Simulation summary

Within DFT (r2SCAN), TiMo5 (Cmmm) is found to have an EFG V<sub>zz</sub> (Ti) of 0.36 ×10²¹ V/m², a Ti-site field-gradient asymmetry parameter of 0.19, an abs(C<sub>Q</sub>) for Ti of 2.13 MHz and a position of the highest-frequency peak in the titanium NQR spectrum of 0.455 MHz.
Within DFT (r2SCAN), Li3CeBi2 (P-3m1) is found to have an EFG V<sub>zz</sub> (Bi) of 4.14 ×10²¹ V/m², a Bi-site field-gradient asymmetry parameter of 0.02, an abs(C<sub>Q</sub>) for Bi of 42.2 MHz and a position of the highest-frequency peak in the bismuth NQR spectrum of 7.04 MHz.
Y<sub>2</sub>Sc<sub>4</sub>Si<sub>3</sub>O<sub>2</sub> (I4/mmm, no. 139) was studied in DFT (r2SCAN), where its EFG V<sub>zz</sub> (O) equals -0.19 ×10²¹ V/m², its O-site field-gradient asymmetry parameter equals 0.00, its abs(C<sub>Q</sub>) for O equals 0.119 MHz and its position of the highest-frequency peak in the oxygen NQR spectrum equals 0.036 MHz.
Within r2SCAN+U, Ni<sub>2</sub>Ti<sub>3</sub>V(PO<sub>4</sub>)<sub>6</sub> (P1, no. 1) is found to have an EFG V<sub>zz</sub> (V) of 7.00 ×10²¹ V/m², a V-site field-gradient asymmetry parameter of 0.96, an abs(C<sub>Q</sub>) for V of 8.80 MHz and a position of the highest-frequency peak in the vanadium NQR spectrum of 1.70 MHz.
Within DFT (r2SCAN), intermetallic Zr<sub>6</sub>Ir<sub>5</sub>Pd (P2/m, no. 10) is found to have an EFG V<sub>zz</sub> (Pd) of -6.98 ×10²¹ V/m², a Pd-site field-gradient asymmetry parameter of 0.05, an abs(C<sub>Q</sub>) for Pd of 111 MHz and a position of the highest-frequency peak in the palladium NQR spectrum of 33.4 MHz.
Within DFT (r2SCAN), lithium actinium titanium oxide (LiAc<sub>3</sub>Ti<sub>2</sub>O<sub>9</sub>) (P-3m1, no. 164) is found to have an EFG V<sub>zz</sub> (Li) of -0.073 ×10²¹ V/m², a Li-site field-gradient asymmetry parameter of 0.00, an abs(C<sub>Q</sub>) for Li of 0.070 MHz, a position of the highest-frequency peak in the lithium NQR spectrum of 0.035 MHz, an EFG V<sub>zz</sub> (Ti) of 0.45 ×10²¹ V/m² and a Ti-site field-gradient asymmetry parameter of 0.00.
strontium cerium zinc sulfide (Sr<sub>2</sub>CeZnS<sub>5</sub>) (Cmc2<sub>1</sub>, no. 36) was studied in DFT (r2SCAN), where its EFG V<sub>zz</sub> (Ce) equals 7.57 ×10²¹ V/m², its Ce-site field-gradient asymmetry parameter equals 0.50, its EFG V<sub>zz</sub> (Zn) equals 6.49 ×10²¹ V/m², its Zn-site field-gradient asymmetry parameter equals 0.56, its abs(C<sub>Q</sub>) for Zn equals 19.1 MHz and its position of the highest-frequency peak in the zinc NQR spectrum equals 5.45 MHz.
intermetallic Hf<sub>2</sub>Pd<sub>3</sub>Cu<sub>3</sub> (R32, no. 155) was studied in DFT (r2SCAN), where its EFG V<sub>zz</sub> (Hf) equals 5.47 ×10²¹ V/m², its Hf-site field-gradient asymmetry parameter equals 0.00, its abs(C<sub>Q</sub>) for Hf equals 446 MHz, its position of the highest-frequency peak in the hafnium NQR spectrum equals 95.5 MHz, its EFG V<sub>zz</sub> (Pd) equals 5.08 ×10²¹ V/m² and its Pd-site field-gradient asymmetry parameter equals 0.50.